Calculated properties

formula & space group & theory & lowest zero-momentum exciton energy E$_{X}$ (G0W0/BSE) [eV] & theoretical excitonic binding energy entering the optical bandgap [eV] \\
\hline
BSe$_{2}$ & P2$_{1}$/c & G0W0 with the Bethe-Salpeter equation (from r2SCAN) & 2.56 & 0.73 \\
C14H6N6Se & P-1 & G0W0 with the Bethe-Salpeter equation (from r2SCAN) & 0.99 & 0.50 \\